r²SCAN gives Sc8RuPd5CuAu in P4/nmm a volume of the unit cell (32 atoms) of 569.3 Å³ and a volume per atom of 17.79 Å³.
r2SCAN+rVV10 predicts that Tl2Bi2USe6 in C2/m has a volume of the unit cell of 696.1 Å³ and a number of formula units Z of 2.
r²SCAN predicts that BaSrMg4Cu4 in Cmmm has a volume of the unit cell of 456.3 Å³ and a number of atoms in the cell of 20.
PBEsol gives MnPdNi in C2/m a volume of the unit cell (Z = 4) of 153.3 Å³ and a volume per atom of 12.77 Å³.
MACE-MPA-0 (machine-learned potential) predicts that W4Ir5Zn in P4/mmm has a volume of the unit cell (Z = 1) of 149.5 Å³.
r²SCAN gives Au3InSb2 in I4/mmm a volume of the unit cell of 277.6 Å³, a number of atoms in the cell of 12 and a volume per atom of 23.13 Å³.
PET-OMat-S (machine-learned potential) predicts that In5N4Sb in I-4 has a volume of the unit cell (20 atoms) of 379.3 Å³.
CHGNet 0.3.0 (machine-learned potential) gives hexagonal CdTe a volume of the unit cell (4 atoms) of 146.2 Å³.
PBEsol predicts that SrTiO3 in P6_3/mmc has a volume of the unit cell (Z = 6) of 365.2 Å³.
optB86b-vdW predicts that HgSnGePAs in Pm has a volume of the unit cell (Z = 1) of 124.7 Å³ and a volume per atom of 24.94 Å³.
PBEsol gives Ca3CdO4 in Pmmm a volume of the unit cell of 107.1 Å³ and a number of formula units Z of 1.
r²SCAN predicts that Sc3B3N in P-3m1 has a volume of the unit cell (14 atoms) of 161.0 Å³ and a volume per atom of 11.50 Å³.
rev-vdW-DF2 predicts that TiPdGe in P-62m has a volume of the unit cell of 140.0 Å³ and a number of atoms in the cell of 9.
HSE06 predicts that Rb2VCl3F in Immm (remark: not the ground state) has a volume of the unit cell (Z = 2) of 360.0 Å³ and a volume per atom of 25.72 Å³.
r²SCAN predicts that InGa3As2Bi2 in Amm2 has a volume of the unit cell of 458.9 Å³ and a number of formula units Z of 2.
r2SCAN+rVV10 predicts that BaCuScTeSe2 in Cmcm has a volume of the unit cell (24 atoms) of 625.9 Å³ and a volume per atom of 26.08 Å³.